Computed values

At the HISS level, BaRh2GaAs (100) (space group I4mm) (8.4 Å film) shows a calculated band-gap energy of 0.00 eV.